1. Sr<sub>3</sub>BiAs in Pmmn, orthorhombic: r2SCAN+rVV10 mean Bader effective charge Q<sub>B</sub> of Sr 1.37 e, mean Bader effective charge Q<sub>B</sub> of Bi -2.03 e, mean Bader effective charge Q<sub>B</sub> of As -2.07 e
2. WNi<sub>3</sub>Rh in P2<sub>1</sub>/m, monoclinic: DFT-r2SCAN mean Bader effective charge Q<sub>B</sub> of W 0.91 e, mean Bader effective charge Q<sub>B</sub> of Ni -0.18 e, mean Bader effective charge Q<sub>B</sub> of Rh -0.38 e
3. K<sub>4</sub>Ce<sub>3</sub>AcSe<sub>8</sub> in R-3m, rhombohedral: r2SCAN+rVV10 mean Bader effective charge Q<sub>B</sub> of K 0.80 e, mean Bader effective charge Q<sub>B</sub> of Ce 1.82 e, mean Bader effective charge Q<sub>B</sub> of Ac 1.99 e, mean Bader effective charge Q<sub>B</sub> of Se -1.33 e
4. CsThSe<sub>2</sub>F in P2<sub>1</sub>/m, monoclinic: r2SCAN+rVV10 mean Bader effective charge Q<sub>B</sub> of Cs 0.85 e, mean Bader effective charge Q<sub>B</sub> of Th 2.40 e, mean Bader effective charge Q<sub>B</sub> of Se -1.23 e, mean Bader effective charge Q<sub>B</sub> of F -0.79 e
5. SrCaFe(PO<sub>4</sub>)<sub>2</sub> in P-1, triclinic: r2SCAN+U mean Bader effective charge Q<sub>B</sub> of Sr 1.71 e, mean Bader effective charge Q<sub>B</sub> of Ca 1.63 e, mean Bader effective charge Q<sub>B</sub> of Fe 1.51 e, mean Bader effective charge Q<sub>B</sub> of P 3.86 e, mean Bader effective charge Q<sub>B</sub> of O -1.57 e
6. La<sub>6</sub>Rh<sub>3</sub>P in P2<sub>1</sub>/m, monoclinic: DFT-r2SCAN mean Bader effective charge Q<sub>B</sub> of La 1.23 e, mean Bader effective charge Q<sub>B</sub> of Rh -1.86 e, mean Bader effective charge Q<sub>B</sub> of P -1.82 e
7. LaPdCuSb<sub>2</sub> in P4/nmm, tetragonal: DFT-r2SCAN mean Bader effective charge Q<sub>B</sub> of La 1.59 e, mean Bader effective charge Q<sub>B</sub> of Pd -0.63 e, mean Bader effective charge Q<sub>B</sub> of Cu -0.21 e, mean Bader effective charge Q<sub>B</sub> of Sb -0.38 e
8. Co5Ga4Al in P4/mmm: DFT-r2SCAN mean Bader effective charge Q<sub>B</sub> of Co -0.65 e, mean Bader effective charge Q<sub>B</sub> of Ga 0.31 e, mean Bader effective charge Q<sub>B</sub> of Al 2.01 e
9. Zn<sub>2</sub>GaV<sub>3</sub>O<sub>11</sub> in P-1, triclinic: DFT-r2SCAN mean Bader effective charge Q<sub>B</sub> of Zn 1.44 e, mean Bader effective charge Q<sub>B</sub> of Ga 2.06 e, mean Bader effective charge Q<sub>B</sub> of V 2.30 e, mean Bader effective charge Q<sub>B</sub> of O -1.08 e
10. BaNiGa<sub>4</sub> in Pmma, orthorhombic: DFT-r2SCAN mean Bader effective charge Q<sub>B</sub> of Ba 1.20 e, mean Bader effective charge Q<sub>B</sub> of Ni -0.64 e, mean Bader effective charge Q<sub>B</sub> of Ga -0.14 e
11. NiAl8 in I4/mmm: DFT-r2SCAN mean Bader effective charge Q<sub>B</sub> of Ni -1.30 e, mean Bader effective charge Q<sub>B</sub> of Al 0.16 e
12. Sr<sub>3</sub>CaCu<sub>4</sub>O<sub>8</sub> in Pmmm, orthorhombic: r2SCAN+U mean Bader effective charge Q<sub>B</sub> of Sr 1.58 e, mean Bader effective charge Q<sub>B</sub> of Ca 1.59 e, mean Bader effective charge Q<sub>B</sub> of Cu 1.01 e, mean Bader effective charge Q<sub>B</sub> of O -1.29 e